Simulation summary

1. BaSrZn4P4 (P-3m1), carriers: electrons: full matrix elements in PBEsol, on HSE06's bands electron mobility μe (full matrix elements) 65 cm²/Vs